Task: estimate the r²SCAN result for NaZnAsO4 (space group P63, no. 173).
Answer: energy above hull (E_hull) 0.0 meV per atom, cohesive energy 4.10 eV per atom and calculated density 3.96 g cm⁻³

Task: estimate the r2SCAN+SOC result for Zr2CuGe4 (space group Cmcm, no. 63) (remark: The undoped crystal's own electrons and holes change the coefficient by 10 μV/K or more up to 10²¹ per cm³ at 300 K, up to 10²¹ at 600 K and up to 10²¹ at 900 K, and the second set's often at heavier doping and lower temperature too. Those values hang on the overlap, and on giving electrons and holes the same relaxation time).
Answer: undoped electrical conductivity over relaxation time at 300 K 230 ×10¹⁸ per Ω m s, undoped electrical conductivity over relaxation time at 600 K 220 ×10¹⁸ per Ω m s and undoped electrical conductivity over relaxation time at 900 K 220 ×10¹⁸ per Ω m s

Q: What does optPBE-vdW give for Sr4Zn3Si (space group Pmm2)?
A: The theoretical E_gap is 0.0 eV.

Task: estimate the r2SCAN+rVV10 result for a (0001)-oriented Ba3PN surface (space group P63/mmc, no. 194) (outermost layer half a plane of N, subsurface Ba3P, from the bulk band edges).
Answer: E_vac − E_CBM 2.4 eV

Q: What does r2SCAN+rVV10 give for Cr2Te2BrCl (space group Pmm2, no. 25) (at 600 K)?
A: The median speed of the phonons responsible for heat conduction along the hardest heat-flow direction is 1.2 km/s and the median relaxation time of heat-carrying phonons along the lowest-κ direction is 35 ps.

Q: What does r2SCAN+rVV10 give for Tl3Sc3HfSe8 (space group R-3m, no. 166)?
A: The centroid of the occupied Se 4p PDOS (E_VBM = 0) is -2.90 eV.

Task: estimate the r²SCAN result for La3Ga3Si (space group Imm2, no. 44).
Answer: fractional change in magnetic moment per fractional change in volume 1.64 and inverse volume compressibility 60.2 GPa

Q: What does r2SCAN+U give for BaCaNiF7 (space group P21/c, no. 14)?
A: The size of the Ca NMR quadrupolar coupling C_Q is 2.93 MHz, the frequency of the uppermost Ca NQR line is 0.623 MHz, the EFG V_zz (Ni) is 10.7 ×10²¹ V/m², the electric field gradient asymmetry η at the nickel nucleus is 0.92, the size of the Ni NMR quadrupolar coupling C_Q is 41.9 MHz and the frequency of the uppermost Ni NQR line is 23.7 MHz.

Task: estimate the r²SCAN result for tetragonal BaNi2As2 (space group I4/mmm).
Answer: L* 65, a* coordinate in CIELAB color space 3, b* 6 and CIELAB chroma C* 7

Task: estimate the r2SCAN+SOC result for NiPtBi (space group P-3m1).
Answer: local orbital moment on Ni for spin quantisation along the c axis 0.027 μ_B

Task: estimate the PET-OMat-S (machine-learned potential) result for NpCo2 (space group Fd-3m, no. 227).
Answer: heat of formation -0.1 eV per atom

Q: What does r2SCAN+rVV10 give for C10H9BrClNO2 (space group P21, no. 4)?
A: The K/G is 2.15, the P-wave velocity V_P is 3.64 km/s, the shear-wave speed c_s is 1.95 km/s, the mean acoustic wave velocity is 2.18 km/s, the T_Debye is 298 K and the κ_L,min is 0.88 W/mK.